Computed values

r2SCAN+rVV10 shifted to the HSE06 gap gives C18H18AuN6NaO2S6 [P-1, no. 2] a theoretical excess of the optical onset over the energy gap of 0.12 eV, a direct absorption edge (α = 10 μm⁻¹) of 2.53 eV, a direct contribution to the absorption coefficient at 589 nm of 0.00 per μm and an ideal solar cell efficiency η (thickness L = 0.5 μm, direct absorption) of 14.6 %.